Simulation summary

NaO6TaW (space group P3) / r2SCANh / volume of the conventional unit cell: 118.6 Å³ / number of formula units Z: 1
Ag2S2Sr (space group P-3m1) / r2SCAN / volume of the conventional unit cell (5 atoms): 111.5 Å³
Mo3S7SeW (space group P3m1) / PBE+D3(BJ) / volume of the conventional unit cell (12 atoms): 211.0 Å³
Co4NiPt (space group Pmm2) / r2SCAN / volume of the conventional unit cell (Z = 1): 69.65 Å³
KTP-type NaO5PTi / r2SCAN / volume of the conventional unit cell: 834.6 Å³ / number of atoms in the cell: 64 / volume per atom: 13.04 Å³
As2In5P3 (space group R3m) / PET-MAD-S 1.6 (machine-learned potential) / volume of the conventional unit cell (hexagonal axes): 803.1 Å³ / number of formula units Z: 3 / volume per atom: 26.77 Å³
Cl6CsLiMn (space group P312) / r2SCAN+U+rVV10 / volume of the conventional unit cell: 260.8 Å³ / number of formula units Z: 1
Sc3InGa2N6 (space group R3) / MACE-MPA-0 (machine-learned potential) / volume of the conventional unit cell (hexagonal axes): 494.4 Å³ / number of formula units Z: 3